{"formula": "CuHgBeS3", "sg": "Imm2, No. 44", "xc": "PBEsol+DMFT", "long-time d-shell moment in the paramagnet (maximum over sites) [μ_B]": 0.033, "max. d-shell μ_inst [μ_B]": 0.478, "mass enhancement m*/m": 1.021}
{"formula": "PdB2O4", "sg": "C2/c", "xc": "PBEsol+DMFT", "long-time d-shell moment in the paramagnet (maximum over sites) [μ_B]": 1.707, "max. d-shell μ_inst [μ_B]": 1.779}
{"formula": "AlCrZrC(11-20) surface", "sg": "P-6m2, No. 187", "case": "slab thickness = 4.6 Å", "xc": "PBEsol+DMFT", "long-time d-shell moment in the paramagnet (maximum over sites) [μ_B]": 0.200, "max. d-shell μ_inst [μ_B]": 1.921, "mass enhancement m*/m": 1.091}
{"formula": "Co3CuAl2", "sg": "P3m1", "case": "at 4.5 GPa", "xc": "PBEsol+DMFT", "long-time d-shell moment in the paramagnet (maximum over sites) [μ_B]": 0.509, "max. d-shell μ_inst [μ_B]": 1.502, "mass enhancement m*/m": 1.773}
{"formula": "V2LaSi2C", "sg": "P4/mmm, No. 123", "xc": "PBEsol+DMFT", "long-time d-shell moment in the paramagnet (maximum over sites) [μ_B]": 0.352, "max. d-shell μ_inst [μ_B]": 1.826, "mass enhancement m*/m": 1.364}
{"formula": "Pt2Pd2Ni5", "sg": "C2/m", "case": "(100) surface, 10.4 Å film", "xc": "PBEsol+DMFT", "long-time d-shell moment in the paramagnet (maximum over sites) [μ_B]": 0.837, "max. d-shell μ_inst [μ_B]": 1.061}
{"formula": "Co2BaSi", "sg": "P63/mmc, No. 194", "case": "under biaxial strain of -3.6% in the (0001) plane", "xc": "PBEsol+DMFT", "long-time d-shell moment in the paramagnet (maximum over sites) [μ_B]": 0.344, "max. d-shell μ_inst [μ_B]": 1.369, "mass enhancement m*/m": 1.580}
{"formula": "MnSi6", "sg": "Cmcm, No. 63", "xc": "PBEsol+DMFT", "long-time d-shell moment in the paramagnet (maximum over sites) [μ_B]": 0.177, "max. d-shell μ_inst [μ_B]": 1.823, "mass enhancement m*/m": 1.118}
{"formula": "CuPdTi2Hf2", "sg": "Cmm2, No. 35", "case": "m/n superlattice, m = 2, n = 2", "xc": "PBEsol+DMFT", "long-time d-shell moment in the paramagnet (maximum over sites) [μ_B]": 0.112, "max. d-shell μ_inst [μ_B]": 1.660, "mass enhancement m*/m": 1.093}
{"formula": "MnB4", "sg": "Immm, No. 71", "case": "under biaxial strain of +1.2% in the (100) plane", "xc": "PBEsol+DMFT", "long-time d-shell moment in the paramagnet (maximum over sites) [μ_B]": 0.451, "max. d-shell μ_inst [μ_B]": 1.803, "mass enhancement m*/m": 1.905}
{"formula": "hexagonal PdTe", "case": "under biaxial strain of -2.4% in the (10-10) plane", "xc": "PBEsol+DMFT", "long-time d-shell moment in the paramagnet (maximum over sites) [μ_B]": 0.029, "max. d-shell μ_inst [μ_B]": 0.741, "mass enhancement m*/m": 1.030}
{"formula": "Rh2CdHg3", "sg": "Cmmm", "xc": "PBEsol+DMFT", "long-time d-shell moment in the paramagnet (maximum over sites) [μ_B]": 0.043, "max. d-shell μ_inst [μ_B]": 1.065, "mass enhancement m*/m": 1.139}
{"formula": "AuNi2Pt3", "sg": "P4/mmm, No. 123", "case": "7.5 GPa", "xc": "PBEsol+DMFT", "long-time d-shell moment in the paramagnet (maximum over sites) [μ_B]": 0.333, "max. d-shell μ_inst [μ_B]": 1.057, "mass enhancement m*/m": 1.502}
{"formula": "PdCaF6", "sg": "Fm-3m, No. 225", "case": "under biaxial strain of +3% in the (111) plane", "xc": "PBEsol+DMFT", "long-time d-shell moment in the paramagnet (maximum over sites) [μ_B]": 0.065, "max. d-shell μ_inst [μ_B]": 0.991}
{"formula": "GaMn3", "sg": "Pmm2, No. 25", "xc": "PBEsol+DMFT", "long-time d-shell moment in the paramagnet (maximum over sites) [μ_B]": 3.466, "max. d-shell μ_inst [μ_B]": 3.641}
{"formula": "Co3Fe4", "case": "(001) film, thickness ≈ 10 Å, indexed as {100} in the underlying cubic cell", "xc": "PBEsol+DMFT", "long-time d-shell moment in the paramagnet (maximum over sites) [μ_B]": 2.748, "max. d-shell μ_inst [μ_B]": 2.891}